Computed values

Cu₂HgS₃SeSi (Cm, monoclinic) by DFT-r2SCAN => r2SCAN λ_ep at a hole doping of 0.05 h⁺/atom 0.215, r2SCAN ω_ln for hole doping of 0.05 per atom 13.8 meV, anisotropic T_c at a doping of 0.05 holes per atom (r2SCAN) 0.0 K, superconducting T_c at 0.05 holes/atom (r2SCAN) 0.0 K